## Ca3In4Sc (P4/mmm)
r²SCAN results
E_hull: 20 meV/atom
cohesive energy (E_coh): 3.04 eV per atom
DOS at the Fermi level: 0.44 per eV per atom
band-structure Sommerfeld coefficient γ_band: 8.24 mJ/(mol K²)
density ρ: 4.87 g/cc

## MnP-type RhSb
r²SCAN results
E_hull: 0.0 meV/atom
cohesive energy (E_coh): 4.52 eV per atom
DOS at the Fermi level: 0.37 per eV per atom
band-structure Sommerfeld coefficient γ_band: 1.74 mJ/(mol K²)
density ρ: 10.01 g/cc
energy of formation including the spin-orbit interaction: -0.515 eV per atom
experiment: density = 10.27 g/cm³ (X-ray)